Calculated properties

Calculations on Pd$_5$Sn in Cmmm, orthorhombic with r²SCAN yield a formation energy of -0.35 eV/atom.
Calculations on CaZn$_2$Ag$_2$ in I4/mmm, tetragonal with MS-B86bl yield a formation energy of -0.21 eV/atom.
With HSE06, we obtain for Sr$_2$AuAs in Fm$\bar{3}$m, cubic (remark: doubtful: it includes the strain energy of another functional's geometry) a formation energy of -1.01 eV/atom.
Calculations on MnGeP$_2$ in I$\bar{4}$2d, tetragonal with r²SCAN yield a formation energy of -0.27 eV/atom.